## LiBaB9O15 (space group R-3c), on the r2SCAN structure
r2SCAN0 results
calculated bandgap energy: 8.4 eV

## tetragonal Ag2HgSiTe4 (space group I-42m), free holes
r2SCAN+SOC results
remark: The undoped crystal's own electrons and holes change the coefficient by 10 μV/K or more up to 10¹⁸ per cm³ at 300 K, up to 10¹⁹ at 600 K and up to 10²⁰ at 900 K, and the second set's often at heavier doping and lower temperature too. Those values, of which some even have their sign reversed, hang on the gap, and on giving electrons and holes the same relaxation time. r2SCAN usually makes a gap too narrow. HSE06 gives these bands a gap of 0.48 eV
absolute Seebeck coefficient S(T = 600 K) at doping level N = 1e+18 cm⁻³: -105 μV/K
absolute Seebeck coefficient S(T = 600 K) at doping level N = 1e+19 cm⁻³: 157 μV/K
absolute Seebeck coefficient S(T = 600 K) at doping level N = 1e+20 cm⁻³: 184 μV/K
absolute Seebeck coefficient S(T = 600 K) at doping level N = 1e+21 cm⁻³: 88 μV/K

## tetragonal BeCdSi2As4 (space group I-4), conduction-band electrons
HSE06+SOC results
peak relaxation-time-normalized power factor at 300 K: 16 ×10¹⁰ W/(m K² s)
peak relaxation-time-normalized power factor at 600 K: 54 ×10¹⁰ W/(m K² s)
peak relaxation-time-normalized power factor at 900 K: 99 ×10¹⁰ W/(m K² s)

## RbAm2SbS8 (space group Cm)
r2SCAN+rVV10 results
density of states at the Fermi level: 0.31 per eV per atom

## tetragonal InPO4 (indium phosphate) (space group I-4)
MACE-MPA-0 (machine-learned potential) results
E_form: -2.1 eV atom⁻¹

## CsKFeBr4 (space group P-1)
r2SCAN+U+rVV10 results
separation of the two highest valence bands in the VBM spin channel: 0.00 eV

## tetragonal Sc2PN (space group P4/mmm)
PBEsol results
volume per atom: 15 Å3/atom

## monoclinic Y2OTe2 (space group C2/m)
r2SCAN+rVV10 results
average partial charge on yttrium by Bader partitioning: 1.97 e
average partial charge on oxygen by Bader partitioning: -1.45 e
average partial charge on tellurium by Bader partitioning: -1.24 e

## orthorhombic perovskite bismuth indate (space group Pna21)
r2SCAN results
CBM effective mass: 1.20 m_0

## tetragonal NiAgZn2 (space group P4/mmm)
r2SCAN results
highest zero-field quadrupole resonance frequency of the Zn nuclei: 0.197 MHz

## Nb–Ti–Hf–O glass (16.8 at.% Nb, 7.3 at.% Ti, 6.4 at.% Hf and 69.5 at.% O)
r2SCAN with HSE06's shift results
remark: a learned potential made the glass
calculated band gap energy by the Tauc method: 4.162 eV
index of refraction at 633 nm: 2.260

## ZnAlCrS4 (space group P4122), (110) surface
the study of adsorption in HSE06 (starting from r2SCAN's structures) results
CO adsorption energy (HSE06): -0.70 eV

## Mg6Cu16Si7-type Hf6Ni16Ge7
r2SCAN results
V_zz(Hf): 10.5 ×10²¹ V/m²
η_Q(Hf): 0.00
Hf quadrupolar coupling magnitude: 858 MHz
highest zero-field quadrupole resonance frequency of the Hf nuclei: 184 MHz

## Cu2Al2Te3S (space group C2)
r2SCAN and r2SCAN+rVV10 results
high-frequency relative permittivity: 8.09
ionic dielectric constant ε_ion: 1.77
refractive index: 2.84
birefringence: 0.015
sub-bandgap reflectance: 0.230
electronic polarisability: 32.9 Å³ per formula unit

## tetragonal Ag2HgSiSe4 (001) (space group I-42m), top layer half a plane of Ag, then 2 Se, from the bulk band edges
r2SCAN+rVV10 results
surface electron affinity (EA): 4.8 eV

## tetragonal La2CuN2F2 (space group I4/mmm)
r2SCAN results
average volume of lanthanum atoms by Bader partitioning: 18.5 Å³
average volume of copper atoms by Bader partitioning: 13.9 Å³
average volume of nitrogen atoms by Bader partitioning: 12.8 Å³
average volume of fluorine atoms by Bader partitioning: 14.0 Å³

## triclinic C19H17NaO19Zn3 (space group P1)
r2SCAN+rVV10 results
V_zz(Na): 1.10 ×10²¹ V/m²
η_Q(Na): 0.56
Na quadrupolar coupling magnitude: 2.77 MHz
highest zero-field quadrupole resonance frequency of the Na nuclei: 1.46 MHz

## tetragonal Sr4SbAsO (space group I4mm), free holes
r2SCAN+SOC results
absolute Seebeck coefficient S(T = 900 K) at doping level N = 1e+18 cm⁻³: 630 μV/K
absolute Seebeck coefficient S(T = 900 K) at doping level N = 1e+19 cm⁻³: 433 μV/K
absolute Seebeck coefficient S(T = 900 K) at doping level N = 1e+20 cm⁻³: 243 μV/K
absolute Seebeck coefficient S(T = 900 K) at doping level N = 1e+21 cm⁻³: 96 μV/K

## tetragonal ZnSiAs2 (110) deposited on tetragonal Si3Ge (112) [diamond structure (110)]
r2SCAN+rVV10 results
W_sep: 2.45 J/m2
shortest distance across the interface: 2.34 Å
interfacial dipole: -0.217 eV

## orthorhombic Si2CN4 (100)/cubic HfO2 (110) stack
r2SCAN+rVV10 with HSE06 band edges results
valence band offset (Si2CN4 relative to HfO2): 0.744 eV
conduction band offset (Si2CN4 relative to HfO2): 1.08 eV

## monoclinic Ca2Rh2Zn3 (space group C2/m)
r2SCAN results
CIELAB lightness L*: 79
CIELAB a*: 2
b*: 3
C*_ab: 4

## Mn2Au (space group I4/mmm)
r2SCAN results
Im ε_inter at ħω = 0.5 eV: 8.4
Im ε_inter at ħω = 0.75 eV: 6.9
Im ε_inter at ħω = 1 eV: 7.2
Im ε_inter at ħω = 1.25 eV: 14
Im ε_inter at ħω = 1.5 eV: 15
Im ε_inter at ħω = 2 eV: 19

## rhombohedral CsCa(NO2)3 (space group R3), free holes
HSE06+SOC results
remark: The holes are so heavy that they may hop rather than move in bands, which the calculation assumes
absolute Seebeck coefficient S(T = 600 K) at doping level N = 1e+18 cm⁻³: 831 μV/K
absolute Seebeck coefficient S(T = 600 K) at doping level N = 1e+19 cm⁻³: 633 μV/K
absolute Seebeck coefficient S(T = 600 K) at doping level N = 1e+20 cm⁻³: 434 μV/K
absolute Seebeck coefficient S(T = 600 K) at doping level N = 1e+21 cm⁻³: 235 μV/K

## Ba3Ir4Ge4 (space group I-43m)
r2SCAN results
unscreened plasma frequency: 2.72 eV
root-mean-square Fermi velocity: 3.41 ×10⁵ m/s
interconnect figure of merit ρλ: 24.1 ×10⁻¹⁶ Ω m²

## hexagonal HfOsSi (space group P-62m)
r2SCAN results
Hf 5d orbital occupancy per atom: 3.1
mean energy of the filled hafnium 5d states measured from the Fermi level: -3.26 eV
Os 5d orbital occupancy per atom: 7.1
mean energy of the filled osmium 5d states measured from the Fermi level: -3.11 eV
Si 3p orbital occupancy per atom: 2.9
mean energy of the filled silicon 3p states measured from the Fermi level: -4.30 eV

## cubic Ca3MgHfSi3O12 (space group Ia-3)
PBEsol, at the ground state's structure results
estimated depth of the Ce³⁺ 5d level below the conduction band edge: 0.93 eV

## trigonal AcAlTeO6 (space group P-31c)
r2SCAN results
average partial charge on aluminum by Bader partitioning: 2.59 e
average partial charge on actinium by Bader partitioning: 2.44 e
average partial charge on tellurium by Bader partitioning: 3.44 e
average partial charge on oxygen by Bader partitioning: -1.41 e

## monoclinic NiS3O9 (space group Cc)
r2SCAN+U results
maximum spin moment within an atomic sphere: 1.74 μ_B
average spin splitting within 1 eV below the valence band maximum: 0.023 eV
average spin splitting within 1 eV above the conduction band minimum: 0.031 eV
energy difference E_non-AM − E_AM between the most stable non-altermagnetic and altermagnetic orders: 0.0 meV per magnetic atom

## W2SeS3 (space group Pm), holes
r2SCAN+SOC results
remark: The undoped crystal's own electrons and holes change the coefficient by 10 μV/K or more up to 10¹⁸ per cm³ at 900 K, and the second set's often at heavier doping and lower temperature too. Those values hang on the gap, and on giving electrons and holes the same relaxation time. r2SCAN usually makes a gap too narrow. HSE06 gives these bands a gap of 1.39 eV
peak τ-scaled power factor σS²/τ at 300 K under the constraint abs(S) ≥ 100 μV K⁻¹: 3.5 ×10¹⁰ W/(m K² s)
peak τ-scaled power factor σS²/τ at 600 K under the constraint abs(S) ≥ 100 μV K⁻¹: 10 ×10¹⁰ W/(m K² s)
peak τ-scaled power factor σS²/τ at 900 K under the constraint abs(S) ≥ 100 μV K⁻¹: 27 ×10¹⁰ W/(m K² s)

## Ca2Au3In6 (space group P-62m)
r2SCAN results
position of the reflectivity dip: 620 nm
reflectance R(λ_dip): 58 %

## monoclinic BaMgVF7 (space group P21/c)
r2SCAN+U results
Ba 5p orbital occupancy per atom: 6.0
occupied Ba 5p band center relative to the valence band maximum: -11.26 eV
V 3d orbital occupancy per atom: 2.9
occupied V 3d band center relative to the valence band maximum: -2.32 eV
F 2p orbital occupancy per atom: 5.7
occupied F 2p band center relative to the valence band maximum: -4.57 eV

## Ca5Sn (space group Cmmm)
r2SCAN results
Ca 3d contribution to N(E_F) in states per eV per Ca atom: 0.48
Sn 5s contribution to N(E_F) in states per eV per Sn atom: 0.010
Sn 5p contribution to N(E_F) in states per eV per Sn atom: 0.19